First-principles data

| formula | space group | functional | unscreened plasma frequency along a [eV] | ωp,b [eV] | ωp (E ∥ c) [eV] | largest principal plasma frequency [eV] |
|---|---|---|---|---|---|---|
| TiP-type HfAs | P63/mmc | r2SCAN+rVV10 | 3.36 | 3.36 | 2.36 | 3.36 |